DFT results

r2SCAN predicts that La2RhSn4 [Amm2] has an elastic constant (C11) of 127 GPa, an elastic constant (C12) of 39.6 GPa, an elastic constant (C13) of 45.1 GPa, an elastic constant (C22) of 117 GPa, an elastic constant (C23) of 51.2 GPa and an elastic constant (C33) of 90.2 GPa. r²SCAN+rVV10 predicts that RbAuS [Cmcm] (evaluated at temperature T = 300 K) has a cubic forces at classical thermal displacements percent of harmonic of 24, a four phonon percent of heat carrying phonons scattering of 20 and a tunnelling percent of conductivity of 6. r2SCAN predicts that RbCu2VS4(010) surface [Ama2] has a surface energy of 0.15 J/m². PBEsol predicts that Sr2PtNiO6 [R-3] ((11-20) plane strained biaxially by -0.5%) has a volume of 11.6 Å³ per atom. r²SCAN + spin-orbit coupling predicts that hole carriers in InAl2Sb3 [Cc] (remark: The undoped crystal's own electrons and holes change the coefficient by 10 μV/K or more up to 10¹⁸ per cm³ at 900 K, and the second set's often at heavier doping and lower temperature too. Those values hang on the gap, and on giving electrons and holes the same relaxation time. r2SCAN usually makes a gap too narrow. HSE06 gives these bands a gap of 1.39 eV) has a Seebeck coefficient at 300 K (doping 1e+18 per cm³) of 428 μV/K, a Seebeck coefficient at 300 K (doping 1e+19 per cm³) of 236 μV/K, a Seebeck coefficient at 300 K (doping 1e+20 per cm³) of 84 μV/K and a Seebeck coefficient at 300 K (doping 1e+21 per cm³) of 29 μV/K. PBEsol gives Mo3N2 [R-3c] a lowest optical phonon at the zone centre (negative if imaginary) of 142.2 cm⁻¹, a resistivity from phonons at 300 K (in the basal plane) of 32.26 μΩ cm, a resistivity from phonons at 300 K (along c) of 54.44 μΩ cm, an electron-phonon coupling constant λ of 0.674 and an electrons' mean free path at 300 K of 3.206 nm. r²SCAN+rVV10 gives the rutile-type RuO2(110)/orthorhombic Ba2PdF6(100) interface (remark: this method failed a lab check: work of separation) a work of separation of 1.95 J/m². r2SCAN predicts that Ta4Nb4W [I4/mmm] has a calculated band gap of 0.00 eV. r²SCAN+rVV10 predicts that BaFe2Si2N [I4/mmm] has a density of states within about 0.2 eV of the Fermi level of 0.439 states/eV per atom, a spin polarisation near the Fermi level of -24.37 % and a largest spin moment on one atom of 2.113 μB. r²SCAN+rVV10 with HSE06 band edges gives the point defect V_{N} in Cs2Sn(NH2)6 [P-3] (atomic chemical potentials pinned by the products of host decomposition) a formation energy with Fermi level at valence band top (charge +1) of -1.18 eV, a formation energy with Fermi level at valence band top (charge 0) of 1.92 eV and a formation energy with Fermi level at valence band top (charge -1) of 5.27 eV. r²SCAN+rVV10 gives glassy Ge33Se37S30 (remark: a learned potential made the glass; its conductivities tend to be high) a Cahill-Pohl minimum thermal conductivity at 300 K of 0.30 W/(m K), a Cahill-Pohl minimum thermal conductivity at high temperature of 0.30 W/(m K), a longitudinal speed of sound of 2.46 km/s and a transverse speed of sound of 1.37 km/s. r²SCAN with HSE06 band edges predicts that interstitial N in Sr3P6O6N8 [P-3] (remark: further charges may be stable) has a transition level below conduction band (+3/+2) of 5.46 eV, a transition level above valence band (+2/+1) of 1.18 eV, a transition level below conduction band (+2/+1) of 4.83 eV, a transition level above valence band (+1/-1) of 1.78 eV and a transition level below conduction band (+1/-1) of 4.23 eV. LDA predicts that MnCo3 [P4/mmm] (remark: doubtful: it includes the strain energy of another functional's geometry) has a formation energy of 0.18 eV per atom. r²SCAN+rVV10 shifted to the HSE06 gap predicts that Tl3TeCl7 [Cm] has an onset of direct absorption at 1 per μm of 3.09 eV, a calculated onset above band gap of 0.13 eV, an onset of direct absorption at 10 per μm of 3.19 eV, a direct absorption at 589 nm of 0.00 per μm and an efficiency of an ideal solar cell 0.5 μm thick by direct absorption of 3.5 %. LDA (VWN) predicts that iron(III) phosphide (FeP) [I41md] has a net magnetic moment of 0.49 μB per atom. r2SCAN predicts that ZnAuF6 [P21/c] has a bulk modulus of 32 GPa. r2SCAN gives HfNb3Co8 [R3m] a resistivity times mean free path along worst axis of 20.7 ×10⁻¹⁶ Ω m² and a spin polarisation of current of 22 %. r2SCAN predicts that Pd8ZnSb2 [C2/m] has a states at the Fermi level of 0.41 per eV per atom. r²SCAN+rVV10 gives the orthorhombic Sr2PdO3(101)/hexagonal WSe2(0001) interface a work of separation of 0.47 J/m², a shortest distance across of 3.07 Å and an interface dipole of -1.69 eV. r2SCAN gives a-Ca68Ti20La12 (remark: a learned potential made the glass; the alloy has partly unmixed; some cells are partly ordered) a Kubo-Greenwood resistivity at 300 K of 144 μΩ cm. rev-vdW-DF2 predicts that BiTe2(01-11) surface [P-3m1] has a work function of 4.62 eV. r2SCAN predicts that BaZn3Al2 [Cmcm] has an electrons per atom (filled shells, Ba 5p) of 6.0, a band centre from the Fermi level (filled shells, Ba 5p) of -14.08 eV, an electrons per atom (filled shells, Zn 3d) of 10, a band centre from the Fermi level (filled shells, Zn 3d) of -7.98 eV, an electrons per atom (filled shells, Al 3p) of 3.1 and a band centre from the Fermi level (filled shells, Al 3p) of -3.65 eV. r2SCAN gives Ag3Sc3SnSe8 [R-3m] a field gradient Vzz (Sn) of -2.91 ×10²¹ V/m² and a field gradient's asymmetry (Sn) of 0.00. r2SCAN predicts that Co3Rh2Pt2 [C2/m] has a site moments (Rh) of 0.73 μB and a site moments (Pt) of 0.39 μB. r2SCAN gives monoclinic zirconium oxide (at a pressure of 10 GPa) a lowest optical phonon at the zone centre (negative if imaginary) of 188.0 cm⁻¹, a mean lattice thermal conductivity at 300 K of 16.52 W/(m K) and a mean lattice thermal conductivity at 300 K with a single isotope of each element of 16.75 W/(m K). Measurements on ZrO2 (monoclinic, P21/c) find a thermal conductivity of 7.1 W/(m K) (ceramic, 298 K, undoped). r2SCAN predicts that MgAg2ZnGa [P3m1] has a width of hyperbolic range of 0.00 eV and a mean interband ε2 from 800 to 2500 nm of 13. r²SCAN+rVV10 gives the α-B6O(01-12)/4H SiC(11-20) interface a work of separation of 4.29 J/m², a shortest distance across of 1.59 Å and an interface dipole of -0.281 eV. HSE06 gives YMn2PN(100) surface [Cmcm] (7.1-Å-thick slab) a calculated band gap of 0.00 eV. r²SCAN+rVV10 with HSE06 band edges predicts that Pna21 CdP2(110) on R-3 BaSnF6(11-20), fit 2 has a valence offset (film less substrate) of 6.00 eV and a conduction offset (film less substrate) of 0.361 eV. r²SCAN+U predicts that LiPm2FeO6 [R-3] has an electron mass (in the ab plane) of 4.5 m_e and an electron mass (along c) of 2.0 m_e. r2SCAN predicts that La4Ni2Pd [Cc] has an electrons per atom (filled shells, La 5d) of 2.3, a band centre from the Fermi level (filled shells, La 5d) of -1.80 eV, an electrons per atom (filled shells, La 4f) of 0.2, a band centre from the Fermi level (filled shells, La 4f) of -1.63 eV, an electrons per atom (filled shells, Ni 3d) of 8.8 and a band centre from the Fermi level (filled shells, Ni 3d) of -2.01 eV. r²SCAN+rVV10 predicts that Ba2SrYSe4 [P2/m] has a field gradient Vzz (Sr) of 1.83 ×10²¹ V/m², a field gradient's asymmetry (Sr) of 0.45, a quadrupole coupling size (Sr) of 13.5 MHz, a highest NQR line (Sr) of 2.21 MHz, a field gradient Vzz (Y) of 1.32 ×10²¹ V/m² and a field gradient's asymmetry (Y) of 0.81.